When interstitial Cu (Cu_i) in a-Ta2O5 (mean over sites) is calculated with hybrid DFT (HSE06) (remark: this method failed its lab check; a learned potential made the glass), the effective correlation energy U (charge +2) is 1.89 eV. We ran DD-RSH-CAM on Sn on Bi's site in BiIn2GaS6 (P21/m) (remark: further charges may be stable) and found that its transition level above valence band (+1/-1) is 1.23 eV and its transition level below conduction band (+1/-1) is 1.77 eV. We ran DFT (r2SCAN) on SrAg2In5 (Immm) and found that its elastic constant (C11) is 77.9 GPa, its elastic constant (C12) is 35.3 GPa, its elastic constant (C13) is 30.1 GPa, its elastic constant (C22) is 102 GPa, its elastic constant (C23) is 43.8 GPa and its elastic constant (C33) is 76.9 GPa. When the Rb5InPb8 (10-11) surface (R-3m, No. 166) (outermost layer half a plane of Rb, subsurface Rb and Pb, from the bulk band edges) is calculated with hybrid DFT (HSE06), the surface electron affinity is 2.08 eV. We ran hybrid DFT (HSE06) on ε-FeSi-type NiSi (+2.4% uniaxial strain along [001], other dimensions held) and found that its lowest optical phonon at the zone centre (negative if imaginary) is 75.73 cm⁻¹. We ran r2SCAN+rVV10 shifted to the HSE06 gap on CsLiCeBr6 (P-31c, No. 163) and found that its refractive index at long wavelengths is 1.80, its electronic permittivity is 3.26, its refractive index at 589 nm is 1.92, its birefringence at long wavelengths is 0.028, its birefringence at 589 nm is 0.048 and its onset of direct absorption at 1 per μm is 2.84 eV. When ScZn12 on an AlP(110) substrate is calculated with DFT (r2SCAN), the interface energy is 0.87 J/m². When La3AlO6 (Cmc21, No. 36) is calculated with DFT (r2SCAN), the lattice thermal conductivity in its best direction at 300 K by the Boltzmann equation in r2SCAN is 3.81 W/(m K). We ran r2SCAN+U on MgMnV2O6 (C2/c, No. 15) and found that its effective density of valence states at 300 K is 9.4e+19 per cm³, its distance to the next valence band of its spin is 0.10 eV and its distance to the valence top of the other spin is 2.69 eV. We ran hybrid DFT (HSE06) on the CrH16C8O2Br2 (0 0 1) surface (P-1, No. 2) (outermost layer half a plane of H, subsurface half a plane of H and C, from the bulk band edges) and found that its surface electron affinity is 0.58 eV. When Fm-3m HfB12(110) on Pn-3m Cu2O(110) is calculated with r2SCAN+rVV10 (remark: this method failed a lab check: work of separation), the work of separation is 2.86 J/m². When alpha-YSF (P4/nmm) is calculated with DFT (r2SCAN), the electrons per atom (filled shells, Y 4d) is 1.5, the band centre from the valence band top (filled shells, Y 4d) is -3.83 eV, the electrons per atom (filled shells, S 3p) is 4.7, the band centre from the valence band top (filled shells, S 3p) is -1.81 eV, the electrons per atom (filled shells, F 2p) is 5.6 and the band centre from the valence band top (filled shells, F 2p) is -5.82 eV. When NbVPd4 (Pmmm, No. 47) is calculated with DFT (r2SCAN), the volume is 15.1 Å³ per atom. We ran DFT (LDA) on CuAg2C3N3Se3 (Cm, No. 8) and found that its hole mass (harmonic mean over directions) is 0.461 m_e. We ran r2SCAN+rVV10 and PBEsol+U on ZnMnGa4Se8 (C2) and found that its largest longitudinal e is 0.10 C/m², its largest longitudinal d is 1.4 pC/N, its largest shear d is 3.3 pC/N, its size of hydrostatic d is 0.0 pC/N, its largest longitudinal g is 15.0 mV m/N and its largest thickness coupling k2 is 0.1 %. When Bi3Ga5O12 (Ia-3d, No. 230) is calculated with DFT (r2SCAN), the static dielectric constant is 53.7. We ran DFT (r2SCAN) on SrO2 (C2/c, No. 15) and found that its shear modulus is 31.5 GPa, its Young's modulus is 81.9 GPa, its Poisson ratio is 0.30, its density is 4.42 g/cm³, its hydrostatic bulk modulus is 61.5 GPa and its universal anisotropy index is 0.76. Measurements on SrO2 (I4/mmm) find a density of 4.78 g/cm³. When the PbSnS2 (0 1 0) surface (Pmmn, No. 59) (11.7 Å film) is calculated with hybrid DFT (HSE06), the surface ionization energy is 4.50 eV. When a substitutional Nb impurity at the Hf site (Nb_Hf) in Hf2TiS6 (C2/m, No. 12) is calculated with r2SCAN+rVV10 with HSE06 band edges, the transition level above valence band (+1/0) is 0.87 eV and the transition level below conduction band (+1/0) is 0.44 eV. When MnCo2NiN (P4/mmm) is calculated with DFT (r2SCAN), the plasma frequency is 3.41 eV, the rms Fermi velocity is 2.90 ×10⁵ m/s, the resistivity times mean free path is 14.4 ×10⁻¹⁶ Ω m², the lowest plasma frequency is 3.08 eV, the highest plasma frequency is 3.98 eV and the resistivity times mean free path along best axis is 11.1 ×10⁻¹⁶ Ω m². When LiThF5 (I41/a, No. 88) is calculated with r2SCAN+SOC, the valence spin splitting is 0.00 meV, the valence spin splitting coefficient α is 0.00 eV Å, the conduction spin splitting is 0.00 meV and the conduction spin splitting coefficient α is 0.00 eV Å. When Ti2NbVPt12 (I4/mmm, No. 139) is calculated with MACE-MPA-0 (machine-learned potential), the volume is 15.5 Å³ per atom. When VCoRhGe (I-4m2, No. 119) is calculated with DFT (r2SCAN), the elastic constant (C11) is 267 GPa, the elastic constant (C12) is 172 GPa, the elastic constant (C13) is 190 GPa, the elastic constant (C33) is 310 GPa, the elastic constant (C44) is 83.6 GPa and the elastic constant (C66) is 118 GPa. When In3Ga2N5 (I-4m2) is calculated with PET-OMAD-S (machine-learned potential), the volume is 13.8 Å³ per atom. We ran r2SCAN+rVV10 with HSE06 band edges on cubic GaP(110) grown on spinel MgSc2S4(110) and found that its valence offset (film less substrate) is 1.60 eV and its conduction offset (film less substrate) is 1.21 eV. When the (100) surface of ZrPdAg (I4mm) (8.7 Å film) is calculated with DFT (r2SCAN), the calculated band gap is 0.00 eV. We ran r2SCAN+rVV10 on K2TbErTe4 (P2/m, No. 10) and found that its nearest neighbours (Er–Te) is 3.07 Å, its nearest neighbours (Tb–Te) is 3.09 Å and its nearest neighbours (K–Te) is 3.46 Å. When BaSrAuP (F-43m, No. 216) is calculated with DFT-PBEsol (remark: without LO-TO splitting), the highest zone-center phonon is 151 cm⁻¹. When Ti2OsPd2 (I4/mmm, No. 139) is calculated with DFT (r2SCAN), the formation energy is -0.69 eV per atom. We ran TPSS on K2HgTiSe4 (I-42m) and found that its volume is 28.2 Å³ per atom. We ran r2SCAN+rVV10 with HSE06 band edges on a film of hexagonal Zr(0001) on high-temperature BaSiO3(001) (remark: this method failed a lab check: a barrier's change between two metals on one substrate) and found that its electron barrier is 1.66 eV and its hole barrier is 4.80 eV. We ran r2SCAN+rVV10 on the Au(001)/Ru-ended RuSi(111) (caesium chloride structure) interface and found that its work of separation is 2.76 J/m², its work of adhesion (at most twice the metal's surface energy) is 2.76 J/m², its contact angle is 11 degrees and its spacing is 2.06 Å.